{"formula": "MgGa₂Te₂Se₂", "sg": "#1", "xc": "r²SCAN and r²SCAN+rVV10", "highest polar longitudinal frequency [cm-1]": 303}
{"formula": "KSeCN", "sg": "#14", "xc": "r²SCAN and r²SCAN+rVV10", "highest polar longitudinal frequency [cm-1]": 2116}
{"formula": "Na2Mn(SO4)2·2H2O", "sg": "P21/c", "xc": "r²SCAN+U and HSE06", "highest polar longitudinal frequency [cm-1]": 3403}
{"formula": "BaAg₂Hg₂O₄", "sg": "#125", "xc": "r²SCAN", "highest polar longitudinal frequency [cm-1]": 615}
{"formula": "ZnAlON", "sg": "Pmc21", "xc": "r²SCAN", "highest polar longitudinal frequency [cm-1]": 880}
{"formula": "CsPdAlF6", "sg": "Pnma", "xc": "r²SCAN and HSE06", "highest polar longitudinal frequency [cm-1]": 688}
{"formula": "M'-LuTaO4", "sg": "P2/c", "xc": "r²SCAN", "highest polar longitudinal frequency [cm-1]": 830}
{"formula": "Ga₂Te₂Se", "sg": "#9", "xc": "r²SCAN and r²SCAN+rVV10", "highest polar longitudinal frequency [cm-1]": 258}
{"formula": "ZnHfN₂", "sg": "#122", "xc": "r²SCAN", "highest polar longitudinal frequency [cm-1]": 749}
{"formula": "Cs₂AgVS₄", "sg": "#70", "xc": "r²SCAN and r²SCAN+rVV10", "highest polar longitudinal frequency [cm-1]": 479}
{"formula": "ordered Ba₀.₂₅Ca₀.₇₅Te", "sg": "#194", "xc": "r²SCAN and r²SCAN+rVV10", "highest polar longitudinal frequency [cm-1]": 219}
{"formula": "MgCrBO4", "sg": "Pnma", "xc": "r²SCAN+U and HSE06", "highest polar longitudinal frequency [cm-1]": 1160}
{"formula": "CaLa₂PdO₆", "sg": "#14", "xc": "r²SCAN", "highest polar longitudinal frequency [cm-1]": 647}
{"formula": "AuI", "sg": "P42/ncm", "xc": "r²SCAN and r²SCAN+rVV10", "highest polar longitudinal frequency [cm-1]": 197}
{"formula": "ReGaSi", "sg": "#129", "xc": "r²SCAN", "highest polar longitudinal frequency [cm-1]": 482}
{"formula": "W(PO4)F", "sg": "C2/c", "xc": "r²SCAN+U and HSE06", "highest polar longitudinal frequency [cm-1]": 1206}
{"formula": "CuNi₂(PO₄)₂", "sg": "#2", "xc": "r²SCAN+U and HSE06", "highest polar longitudinal frequency [cm-1]": 1187}
{"formula": "Y₂MgHfO₆", "sg": "#14", "xc": "r²SCAN", "highest polar longitudinal frequency [cm-1]": 687}
{"formula": "AgCu3In4Te8", "sg": "P1", "xc": "r²SCAN and r²SCAN+rVV10", "highest polar longitudinal frequency [cm-1]": 181}
{"formula": "B-type AlP₃O₉", "sg": "#14", "xc": "r²SCAN", "highest polar longitudinal frequency [cm-1]": 1366}
{"formula": "MnAl₂TeO₈", "sg": "#65", "xc": "r²SCAN+U and HSE06", "highest polar longitudinal frequency [cm-1]": 875}
{"formula": "Rb₂NaErF₆", "sg": "#225", "xc": "r²SCAN", "remark": "has imaginary modes", "highest polar longitudinal frequency [cm-1]": 475}
{"formula": "RbCuO2", "sg": "Cmcm", "xc": "r²SCAN", "highest polar longitudinal frequency [cm-1]": 719}
{"formula": "ordered Cd₀.₅Zn₀.₅Te", "sg": "#156", "xc": "r²SCAN and r²SCAN+rVV10", "highest polar longitudinal frequency [cm-1]": 196}
{"formula": "Sc(NH₃)Cl₃", "sg": "#2", "xc": "r²SCAN and r²SCAN+rVV10", "highest polar longitudinal frequency [cm-1]": 3506}
{"formula": "hexagonal CdTe", "xc": "r²SCAN and r²SCAN+rVV10", "highest polar longitudinal frequency [cm-1]": 167, "observed": "CdTe (F-43m): zone-centre LO phonon = 21.2 meV (300 K)"}
{"formula": "CaSi(BO3)2", "sg": "R-3", "xc": "r²SCAN", "highest polar longitudinal frequency [cm-1]": 1439}
{"formula": "SrMg₂CrN₄", "sg": "#31", "xc": "r²SCAN", "highest polar longitudinal frequency [cm-1]": 912}
{"formula": "BaDyFe₂O₅", "sg": "#51", "xc": "r²SCAN+U and HSE06", "highest polar longitudinal frequency [cm-1]": 687}
{"formula": "MgCoSiO4", "sg": "Pnma", "xc": "r²SCAN+U and HSE06", "highest polar longitudinal frequency [cm-1]": 1063}
{"formula": "RbLiO", "sg": "#62", "xc": "r²SCAN", "highest polar longitudinal frequency [cm-1]": 681}
{"formula": "Ba₃(BO₃)(PO₄)", "sg": "#186", "xc": "r²SCAN", "highest polar longitudinal frequency [cm-1]": 1256}